With r²SCAN, we obtain for the 99Ru Mössbauer spectrum of RuOF3 [P212121] a ruthenium isomer shift referenced to metallic ruthenium of 0.02 mm/s, a Ru quadrupole coupling constant of -0.75 mm/s, a V_zz at the Ru nucleus of -9.63 ×10²¹ V/m² and an EFG asymmetry (Ru) of 0.79.
With r²SCAN, we obtain for the Mössbauer signal from 99Ru nuclei in orthorhombic GaRuNi6 [Fmmm] a ruthenium isomer shift referenced to metallic ruthenium of -0.15 mm/s, a Ru quadrupole coupling constant of 0.20 mm/s, a V_zz at the Ru nucleus of 2.55 ×10²¹ V/m² and an EFG asymmetry (Ru) of 0.61.
With r²SCAN, we obtain for the Mössbauer signal from 99Ru nuclei in cubic Ru2ScY [Fm-3m] a ruthenium isomer shift referenced to metallic ruthenium of -0.18 mm/s and a Ru quadrupole coupling constant of 0.00 mm/s.
Calculations on the Mössbauer signal from 99Ru nuclei in hexagonal Al9Ru2Ca [P6/mmm] with r²SCAN yield a ruthenium isomer shift referenced to metallic ruthenium of -0.34 mm/s, a Ru quadrupole coupling constant of 0.56 mm/s, a V_zz at the Ru nucleus of 7.19 ×10²¹ V/m² and an EFG asymmetry (Ru) of 0.00.
Calculations on the Mössbauer signal from 99Ru nuclei in tetragonal Pd3RuLa2As4 [P-4m2] with r²SCAN yield a ruthenium isomer shift referenced to metallic ruthenium of -0.64 mm/s, a Ru quadrupole coupling constant of -0.51 mm/s, a V_zz at the Ru nucleus of -6.52 ×10²¹ V/m² and an EFG asymmetry (Ru) of 0.00.
With r²SCAN, we obtain for the Mössbauer signal from 99Ru nuclei in tetragonal RuMgSi [P4/nmm] a ruthenium isomer shift referenced to metallic ruthenium of -0.33 mm/s, a Ru quadrupole coupling constant of 0.67 mm/s, a V_zz at the Ru nucleus of 8.71 ×10²¹ V/m² and an EFG asymmetry (Ru) of 0.00.
Calculations on the Mössbauer signal from 99Ru nuclei in tetragonal Au3RuHf2 [P4mm] with r²SCAN yield a ruthenium isomer shift referenced to metallic ruthenium of -0.45 mm/s, a Ru quadrupole coupling constant of -1.37 mm/s, a V_zz at the Ru nucleus of -17.6 ×10²¹ V/m² and an EFG asymmetry (Ru) of 0.00.
With r²SCAN, we obtain for the Mössbauer signal from 99Ru nuclei in rhombohedral Zn3RuMg2 [R-3m] a ruthenium isomer shift referenced to metallic ruthenium of -0.43 mm/s, a Ru quadrupole coupling constant of -0.34 mm/s, a V_zz at the Ru nucleus of -4.39 ×10²¹ V/m² and an EFG asymmetry (Ru) of 0.00.
With r²SCAN, we obtain for the Mössbauer signal from 99Ru nuclei in tetragonal InRu2Zr3 [P4/mmm] a ruthenium isomer shift referenced to metallic ruthenium of 0.02 mm/s, a Ru quadrupole coupling constant of 0.27 mm/s, a V_zz at the Ru nucleus of 3.50 ×10²¹ V/m² and an EFG asymmetry (Ru) of 0.00.
With r²SCAN, we obtain for the Mössbauer signal from 99Ru nuclei in tetragonal RhRuYbGe2 [I-4m2] a ruthenium isomer shift referenced to metallic ruthenium of -0.48 mm/s, a Ru quadrupole coupling constant of 0.09 mm/s, a V_zz at the Ru nucleus of 1.12 ×10²¹ V/m² and an EFG asymmetry (Ru) of 0.00.
Calculations on the 99Ru Mössbauer spectrum of Nb3Cr2Ru [P4/mmm] with r²SCAN yield a ruthenium isomer shift referenced to metallic ruthenium of 0.05 mm/s, a Ru quadrupole coupling constant of -0.18 mm/s, a V_zz at the Ru nucleus of -2.29 ×10²¹ V/m² and an EFG asymmetry (Ru) of 0.00.
With r²SCAN, we obtain for the Mössbauer signal from 99Ru nuclei in tetragonal Al2PtRu [P4/mmm] a ruthenium isomer shift referenced to metallic ruthenium of -0.53 mm/s, a Ru quadrupole coupling constant of 0.07 mm/s, a V_zz at the Ru nucleus of 0.90 ×10²¹ V/m² and an EFG asymmetry (Ru) of 0.00.
With r²SCAN, we obtain for the 99Ru Mössbauer spectrum of Sc2RuPt3Si4 [P-4m2] a ruthenium isomer shift referenced to metallic ruthenium of -0.36 mm/s, a Ru quadrupole coupling constant of 0.04 mm/s, a V_zz at the Ru nucleus of 0.47 ×10²¹ V/m² and an EFG asymmetry (Ru) of 0.00.
With r²SCAN, we obtain for the Mössbauer signal from 99Ru nuclei in tetragonal RuMnNbTi [P4mm] a ruthenium isomer shift referenced to metallic ruthenium of 0.07 mm/s, a Ru quadrupole coupling constant of -0.02 mm/s, a V_zz at the Ru nucleus of -0.31 ×10²¹ V/m² and an EFG asymmetry (Ru) of 0.00.